monoclinic AcBr6NaRb2 (P21/c) was studied in r²SCAN+rVV10, where its V/N equals 36.6 Å^3/atom.
monoclinic CdLi2S2Se2Si (Cc) was studied in SevenNet-l3i5 (machine-learned potential), where its Voigt–Reuss–Hill shear modulus equals 14.83 GPa, its VRH Young's modulus equals 39.08 GPa, its highest phonon frequency at q = 0 for the cell used in the calculation equals 498.0 cm⁻¹, its ΔE relative to the Fmm2 configuration equals -1.993 meV per atom, its Voigt-Reuss-Hill Poisson ratio ν_VRH equals 0.318 and its longitudinal acoustic velocity (polycrystalline average) equals 4.035 km s⁻¹.
Within r²SCAN+rVV10, the (10-11) surface of Ca3Mg2Cu2Sb4 (P-3m1) (ending in Cu over Sb, Ca, Mg and Sb) is found to have an isotropic surface stress f (tensile positive) of 0.1 N/m.
K3AuI2 (I4/mmm) was studied in r²SCAN+D3(BJ), where its effective mass of electrons equals 0.64 m_e.
tetragonal Ag2SnSr5 (I4/mcm) was studied in DFT (r2SCAN), where its imaginary dielectric function ε2 (interband only) at 0.5 eV equals 69, its imaginary dielectric function ε2 (interband only) at 0.75 eV equals 35, its imaginary dielectric function ε2 (interband only) at 1 eV equals 18, its imaginary dielectric function ε2 (interband only) at 1.25 eV equals 12, its imaginary dielectric function ε2 (interband only) at 1.5 eV equals 16 and its imaginary dielectric function ε2 (interband only) at 2 eV equals 11.
Within DFT (r2SCAN), rhombohedral Ir6Nb7 (R-3m) is found to have an imaginary dielectric function ε2 (interband only) at 0.5 eV of 126, an imaginary dielectric function ε2 (interband only) at 0.75 eV of 73, an imaginary dielectric function ε2 (interband only) at 1 eV of 51, an imaginary dielectric function ε2 (interband only) at 1.25 eV of 41, an imaginary dielectric function ε2 (interband only) at 1.5 eV of 37 and an imaginary dielectric function ε2 (interband only) at 2 eV of 35.
Within HISS, hexagonal S2Zr (P63mc) (+1% uniaxial strain parallel to [11-20]) is found to have a calculated lowest direct band-gap energy E_dir of 2.944 eV.
Within PET-OMat-S (machine-learned potential), trigonal AuIn2Pd (P-3m1) is found to have a Voigt–Reuss–Hill shear modulus of 12.76 GPa, a VRH Young's modulus of 36.10 GPa, a c11 of 74.15 GPa, a c12 of 67.34 GPa, a c13 of 55.94 GPa and a c33 of 150.9 GPa.
Cu_i in α-OSn (P4/nmm) (growth conditions giving the lowest defect formation energy) was studied in r²SCAN+rVV10 with HSE06 band edges, where its formation energy (EF = Eg/2) equals 1.85 eV.
Within r²SCAN+rVV10 with dielectric-dependent hybrid r²SCAN band edges, a film of CdTe(110) on InGaSb2(100) [zincblende (110)] (remark: not checked against measurements) is found to have an Ev(CdTe) - Ev(InGaSb2) of -1.05 eV and an Ec(CdTe) - Ec(InGaSb2) of 0.51 eV.
Within DFT (r2SCAN), hexagonal Ga2MgPt3 (P63/mmc) is found to have a V/N of 15.7 Å^3/atom.
Within hybrid DFT (HSE06), HgCd3As2I3 (Pa-3) is found to have a calculated minimum direct band gap of 1.91 eV, a calculated energy gap including spin-orbit interaction of 1.84 eV, a density ρ of 6.20 g/cc and a formation energy ΔEcp relative to the most competing phases of 42 meV per atom.
Within DFT (r2SCAN), trigonal In2Sn2Sr (P-3m1) is found to have a reflectivity (450 nm) of 61 %, a reflectivity (550 nm) of 59 %, a reflectivity (633 nm) of 52 % and a reflectivity (650 nm) of 51 %.
Within DFT (r2SCAN), hexagonal InMgSc (P63/mmc) is found to have an imaginary dielectric function ε2 (interband only) at 0.5 eV of 40, an imaginary dielectric function ε2 (interband only) at 0.75 eV of 42, an imaginary dielectric function ε2 (interband only) at 1 eV of 33, an imaginary dielectric function ε2 (interband only) at 1.25 eV of 24, an imaginary dielectric function ε2 (interband only) at 1.5 eV of 24 and an imaginary dielectric function ε2 (interband only) at 2 eV of 12.
O_S in orthorhombic Ba3S2Se5Th (Imm2) was studied in r²SCAN+rVV10 with HSE06 band edges (remark: further charges may be stable), where its transition level ε(+/0) measured from the VBM equals 0.16 eV and its transition level ε(+/0) measured down from the CBM equals 2.32 eV.
Within r²SCAN+rVV10 with HSE06 band edges, Fm-3m LiCl(100) on Fm-3m MgS(100) is found to have an Ev(LiCl) - Ev(MgS) of -2.49 eV and an Ec(LiCl) - Ec(MgS) of 1.57 eV.
Within DFT (r2SCAN), monoclinic O7PdS2 (P21/c) is found to have a magnetic moment of 0.00 Bohr magnetons per atom.
monoclinic C12H16Cl2CuN4O4 (P21/c) was studied in hybrid DFT (HSE06), where its calculated minimum direct band gap equals 4.24 eV.
Within DFT-PBEsol, InMgF3 (Pm-3m) is found to have a bulk elastic modulus of 76 GPa.
Within r²SCAN+rVV10, rhombohedral BiSbTe3 (R3m) (at 300 kelvin) is found to have a phonon frequency at which cumulative κ_lat reaches 50% of the total of 27 cm⁻¹ and a phonon frequency at which cumulative κ_lat reaches 90% of the total of 88 cm⁻¹.
SrFe12O19 (P63/mmc) was studied in hybrid DFT (HSE06), where its E_f equals -1.84 eV per atom.
Pd5Pt6Zn (Immm) was studied in DFT (r2SCAN), where its plasma frequency equals 4.53 eV, its root-mean-square Fermi velocity equals 2.82 ×10⁵ m/s, its interconnect figure of merit ρλ equals 8.27 ×10⁻¹⁶ Ω m², its smallest principal plasma frequency equals 4.31 eV, its maximum plasma frequency equals 4.86 eV and its product of resistivity and electron mean free path along the most favourable axis equals 7.21 ×10⁻¹⁶ Ω m².
Be on Ga's site next to Sc on Ga's site in wurtzite GaN (P63mc) was studied in DFT (r2SCAN), where its transition level ε(0/-) measured from the VBM equals -0.01 eV.
Within r²SCAN+rVV10, orthorhombic AtBr3Tl4 (Cmmm) is found to have an effective mass of electrons of 0.34 m_e.